Calculated properties

Crystal  Space group  Case  Functional  Electronic specific-heat coefficient γ [mJ/(mol K²)]  experiment
PdSe$_2$  P2$_1$/c  pressurized to 1 GPa  PBEsol+DMFT  2.322  -
CoRh  P-3m1  -  PBEsol+DMFT  28.38  -
CoB  I41/amd  -1% biaxial strain in the (001) plane  PBEsol+DMFT  4.128  unstrained CoB (Pnma): Sommerfeld coefficient = 0.66 mJ/(mol K²)
TiGaAl2  I4/mmm  on the lattice of ZrGaAl2  PBEsol+DMFT  4.372  -
Y$_2$FeAl$_4$Ge$_2$  I4/mmm  -  PBEsol+DMFT  10.593  -
Ta$_2$Ti$_3$C$_2$N$_3$  P3m1  fixed Ta$_2$Mo$_3$C$_2$N$_3$ cell  PBEsol+DMFT  21.72  -
Nb4InGeN2  P-6m2  -  PBEsol+DMFT  9.944  -
Co$_9$Al$_2$Ga  Immm  -  PBEsol+DMFT  318.2  -
(101)-oriented LaCoSb$_2$ surface  P4/nmm  4.0-Å-thick slab  PBEsol+DMFT  13.668  -
Sr2NbO4  I4/mmm  at 10 GPa  PBEsol+DMFT  11.473  -
WRu5Al4  P4/mmm  -  PBEsol+DMFT  19.78  -
WRu$_4$Al$_3$  I4/mmm  -  PBEsol+DMFT  5.688  -
ScTiNbAu  P4mm  -  PBEsol+DMFT  13.300  -
Ir$_5$Ni  Cmmm  -  PBEsol+DMFT  21.012  -
NiZn$_2$Si  I4/mmm  fixed NiCu$_2$Si cell  PBEsol+DMFT  3.264  -
Nb$_2$GaB  P6$_3$/mmc  -  PBEsol+DMFT  2.352  -